At the PBEsol level, Li2PbNBi [P4mm] shows a unit-cell volume (Z = 1) of 94.85 Å³.
According to vdW-DF-cx, NaLi2Y3S6 [C2/m, no. 12] has a unit-cell volume (Z = 2) of 499.5 Å³.
At the HSE06 level, RbCo2Se2 [I4/mmm, no. 139] (remark: doubtful) shows a unit-cell volume (10 atoms) of 230.8 Å³.
At the PBEsol level, SbAs3Ag4Se8 [R-3m, no. 166] shows a unit-cell volume (hexagonal axes, Z = 3) of 1014 Å³.
At the r2SCAN level, HeZn6O6 [Pm-3] shows a unit-cell volume (Z = 1) of 174.1 Å³.
At the RPBE level, kosmochlor (NaCrSi2O6) shows a unit-cell volume of 448.0 Å³ and a number of formula units Z of 4.
At the r2SCAN level, Ni3Sn2Bi2 [C2/m, no. 12] shows a unit-cell volume (Z = 2) of 269.9 Å³ and a volume per atom of 19.28 Å³.
At the r2SCAN+rVV10 level, ZnTe (zinc telluride) [Pa-3, no. 205] shows a unit-cell volume (16 atoms) of 414.6 Å³.
At the r2SCAN+rVV10 level, AgZnBeAlTe4 [I-4, no. 82] shows a unit-cell volume of 441.4 Å³, a number of atoms in the cell of 16 and a volume per atom of 27.59 Å³.
According to WC, RuNbO4 [Cmmm, no. 65] has a unit-cell volume (12 atoms) of 133.4 Å³ and a volume per atom of 11.11 Å³.
At the r2SCAN level, Li2TlAsS4 [I-42m, no. 121] shows a unit-cell volume (16 atoms) of 361.0 Å³.
At the r2SCAN level, Y3Zn3Al8 [Immm, no. 71] shows a unit-cell volume (28 atoms) of 524.4 Å³.